Computed values

Calculations on La4AuO7 (space group C2/m) with r²SCAN yield an energy above the convex hull of 56 meV atom⁻¹, a cohesion energy of 6.35 eV atom⁻¹, a D(EF) of 0.04 per eV per atom, a bare linear specific-heat coefficient γb of 1.1 mJ/(mol K²), a theoretical density of 7.53 g/cm3 and a heat of formation with spin-orbit effects included of -3.102 eV atom⁻¹. Calculations on triclinic V2Pd13 (space group P-1) with r²SCAN yield an energy above the convex hull of 20 meV atom⁻¹, a cohesion energy of 4.35 eV atom⁻¹, a D(EF) of 0.88 per eV per atom, a bare linear specific-heat coefficient γb of 31.0 mJ/(mol K²) and a theoretical density of 11.2 g/cm3. Calculations on orthorhombic Ba2AgPuS5 (space group Cmc21) with r2SCAN+rVV10 yield an energy above the convex hull of 62 meV atom⁻¹, a cohesion energy of 4.67 eV atom⁻¹, a D(EF) of 0.52 per eV per atom, a bare linear specific-heat coefficient γb of 11.16 mJ/(mol K²), a theoretical density of 5.61 g/cm3 and a heat of formation with spin-orbit effects included of -1.712 eV atom⁻¹. With r²SCAN, we obtain for orthorhombic Ti12SnBi3 (space group Pmmm) an energy above the convex hull of 4 meV atom⁻¹, a cohesion energy of 4.37 eV atom⁻¹, a D(EF) of 0.76 per eV per atom, a bare linear specific-heat coefficient γb of 28.6 mJ/(mol K²), a theoretical density of 7.36 g/cm3 and a heat of formation with spin-orbit effects included of -0.199 eV atom⁻¹. Calculations on CaIn6Sn5 (space group Immm) with r²SCAN yield an energy above the convex hull of 109 meV atom⁻¹, a cohesion energy of 2.77 eV atom⁻¹, a D(EF) of 0.46 per eV per atom, a bare linear specific-heat coefficient γb of 13.1 mJ/(mol K²), a theoretical density of 6.82 g/cm3 and a heat of formation with spin-orbit effects included of -0.039 eV atom⁻¹. Calculations on monoclinic Mg3In5 (space group Cm) with r²SCAN yield an energy above the convex hull of 61 meV atom⁻¹, a cohesion energy of 2.19 eV atom⁻¹, a D(EF) of 0.38 per eV per atom, a bare linear specific-heat coefficient γb of 7.20 mJ/(mol K²) and a theoretical density of 5.52 g/cm3. With r²SCAN, we obtain for rhombohedral VB3 (space group R-3m) an energy above the convex hull of 51 meV atom⁻¹, a cohesion energy of 6.34 eV atom⁻¹, a D(EF) of 0.13 per eV per atom, a bare linear specific-heat coefficient γb of 1.20 mJ/(mol K²) and a theoretical density of 4.46 g/cm3. Calculations on monoclinic Co2VSe4 (space group Cm) with r²SCAN yield an energy above the convex hull of 56 meV atom⁻¹, a cohesion energy of 3.98 eV atom⁻¹, a D(EF) of 0.31 per eV per atom, a bare linear specific-heat coefficient γb of 5.18 mJ/(mol K²) and a theoretical density of 6.67 g/cm3. Calculations on orthorhombic Y6Rh5Pt (space group Cmmm) with r²SCAN yield an energy above the convex hull of 14 meV atom⁻¹, a cohesion energy of 5.74 eV atom⁻¹, a D(EF) of 0.48 per eV per atom, a bare linear specific-heat coefficient γb of 13.4 mJ/(mol K²), a theoretical density of 8.55 g/cm3 and a heat of formation with spin-orbit effects included of -0.932 eV atom⁻¹. Calculations on Na2CdInO4 (space group P2/m) with r²SCAN yield an energy above the convex hull of 54 meV atom⁻¹, a cohesion energy of 3.62 eV atom⁻¹, a D(EF) of 0.29 per eV per atom, a bare linear specific-heat coefficient γb of 5.44 mJ/(mol K²) and a theoretical density of 5.56 g/cm3. Calculations on orthorhombic CaZn2Al (space group Cmcm) with r²SCAN yield an energy above the convex hull of 39 meV atom⁻¹, a cohesion energy of 2.45 eV atom⁻¹, a D(EF) of 0.35 per eV per atom, a bare linear specific-heat coefficient γb of 3.36 mJ/(mol K²) and a theoretical density of 4.25 g/cm3. Calculations on tetragonal Ca5Mg3 (space group I4/mcm) with r²SCAN yield an energy above the convex hull of 54 meV atom⁻¹, a cohesion energy of 1.96 eV atom⁻¹, a D(EF) of 0.90 per eV per atom, a bare linear specific-heat coefficient γb of 17.04 mJ/(mol K²) and a theoretical density of 1.60 g/cm3. With r²SCAN, we obtain for cubic Ta4SiSe8 (space group F-43m) an energy above the convex hull of 130 meV atom⁻¹, a cohesion energy of 5.12 eV atom⁻¹, a D(EF) of 0.64 per eV per atom, a bare linear specific-heat coefficient γb of 19.5 mJ/(mol K²), a theoretical density of 8.17 g/cm3 and a heat of formation with spin-orbit effects included of -0.756 eV atom⁻¹. With r²SCAN, we obtain for tetragonal Y2MgAl (space group P4/mmm) an energy above the convex hull of 18 meV atom⁻¹, a cohesion energy of 3.69 eV atom⁻¹, a D(EF) of 0.63 per eV per atom, a bare linear specific-heat coefficient γb of 5.96 mJ/(mol K²) and a theoretical density of 3.78 g/cm3. With r²SCAN, we obtain for tetragonal MnFeGa (space group I4mm) an energy above the convex hull of 98 meV atom⁻¹, a cohesion energy of 3.65 eV atom⁻¹, a D(EF) of 0.91 per eV per atom, a bare linear specific-heat coefficient γb of 6.39 mJ/(mol K²) and a theoretical density of 7.50 g/cm3. Calculations on tetragonal Nb2VRu5B2 (space group P4/mbm) with r²SCAN yield an energy above the convex hull of 0.0 meV atom⁻¹, a cohesion energy of 6.69 eV atom⁻¹, a D(EF) of 0.23 per eV per atom, a bare linear specific-heat coefficient γb of 5.3 mJ/(mol K²) and a theoretical density of 9.96 g/cm3.